DFT (PBE) gives layered alpha-lithium aluminate a conventional cell volume (hexagonal axes) of 100.6 Å³, a number of formula units Z of 3 and a volume per atom of 8.381 Å³. r2SCAN+D3(BJ) gives PtSSe in No. 12 a conventional cell volume (Z = 8) of 480.2 Å³. PET-MAD-S 1.6 (machine-learned potential) predicts that Zr2AgSi in P4/mmm has a conventional cell volume (Z = 1) of 74.00 Å³. DFT (PBEsol) predicts that Sn3GeO8 in No. 71 has a conventional cell volume of 276.3 Å³, a number of formula units Z of 2 and a volume per atom of 11.51 Å³. r2SCAN meta-GGA gives LiInHfBr6 in No. 146 a conventional cell volume (hexagonal axes, Z = 3) of 873.5 Å³. r2SCAN+rVV10 predicts that Mg3Hg2Se5 in No. 119 has a conventional cell volume of 543.8 Å³ and a number of atoms in the cell of 20. DFT (PBEsol) predicts that Ti3V3MoCo in No. 148 has a conventional cell volume (hexagonal axes) of 671.6 Å³ and a number of atoms in the cell of 48. MACE-MPA-0 (machine-learned potential) gives LuScCu2O2Te2 in No. 99 a conventional cell volume (Z = 1) of 142.2 Å³. r2SCAN+rVV10 predicts that C5H8O3S2 in No. 14 has a conventional cell volume of 769.0 Å³ and a number of atoms in the cell of 72. r2SCAN meta-GGA predicts that Ta2AlC in No. 166 has a conventional cell volume (hexagonal axes) of 1043 Å³ and a number of formula units Z of 18. r2SCAN+rVV10 gives BaMgH2F2 in Cmc21 a conventional cell volume (24 atoms) of 320.9 Å³. r2SCAN meta-GGA predicts that IrTaO4 in No. 65 has a conventional cell volume (12 atoms) of 135.5 Å³ and a volume per atom of 11.29 Å³. MS2 gives ScMgAl in No. 74 a conventional cell volume (12 atoms) of 243.4 Å³. r2SCAN meta-GGA predicts that KAuZn3 in No. 107 has a conventional cell volume of 213.6 Å³ and a number of atoms in the cell of 10. DFT (PBEsol) predicts that cubic spinel cadmium indate has a conventional cell volume of 776.2 Å³ and a number of formula units Z of 8. DFT (PBEsol) gives Sm2CoGa8 in P4/mmm a conventional cell volume of 196.5 Å³ and a number of formula units Z of 1. r2SCAN meta-GGA predicts that Sc5Co2 in No. 15 has a conventional cell volume of 549.9 Å³ and a number of formula units Z of 4. r2SCAN+D3(BJ) gives Bi2SbGaS6 in No. 160 a conventional cell volume (hexagonal axes) of 711.0 Å³ and a number of formula units Z of 3. r2SCAN meta-GGA gives potassium hexaiodotechnetate(IV) in No. 14 a conventional cell volume (Z = 2) of 728.6 Å³. DFT (PBEsol) predicts that LaIrSi3 in No. 107 has a conventional cell volume of 177.7 Å³ and a number of formula units Z of 2. PET-MAD-S 1.6+D3(BJ) (machine-learned potential) gives Bi2Sb2Se3Te3 in No. 8 a conventional cell volume of 615.2 Å³, a number of formula units Z of 2 and a volume per atom of 30.76 Å³. r2SCAN+rVV10 predicts that InNbMoO7 in No. 11 has a conventional cell volume (20 atoms) of 250.0 Å³. r2SCAN meta-GGA gives Mg2WFe in No. 129 a conventional cell volume of 871.2 Å³ and a number of atoms in the cell of 48. DFT (PBE) gives Ti6PtPd in No. 123 a conventional cell volume (Z = 1) of 130.6 Å³. DFT (PBEsol) predicts that TaPTe in No. 12 (remark: doubtful: it relaxed to a cell whose proportions differ from the given one's by over 8%) has a conventional cell volume (Z = 4) of 229.6 Å³ and a volume per atom of 19.14 Å³. r2SCAN meta-GGA gives TiZnGa2 in No. 123 a conventional cell volume of 59.38 Å³, a number of atoms in the cell of 4 and a volume per atom of 14.85 Å³. MS2 gives Y3Cu in No. 123 a conventional cell volume of 107.4 Å³, a number of formula units Z of 1 and a volume per atom of 26.84 Å³. r2SCAN meta-GGA predicts that B5PN2Sb2 in No. 44 has a conventional cell volume of 230.8 Å³ and a number of formula units Z of 2. HISS gives TiAg2Sb in No. 123 a conventional cell volume of 73.79 Å³, a number of formula units Z of 1 and a volume per atom of 18.45 Å³. r2SCAN meta-GGA gives MgAuBi in No. 216 a conventional cell volume (Z = 4) of 293.4 Å³ and a volume per atom of 24.45 Å³. DFT (PBE) gives rhombohedral trinickel diselenide a conventional cell volume (hexagonal axes) of 229.8 Å³, a number of atoms in the cell of 15 and a volume per atom of 15.32 Å³. DFT (PBEsol) gives Mg2Al in No. 15 a conventional cell volume of 241.3 Å³ and a number of formula units Z of 4.